Simulation summary

Compound & Space group & Case & Functional & Energy barrier for three-dimensional migration [eV] & Highest transition-state energy among solute hops [eV] \\
\hline
SnO2 & P42/mnm & Zr migration by the vacancy mechanism, rutile, on Sn's site, paired with a vacancy of Sn, charge -4 & HSE06 & 3.45 & 3.45 \\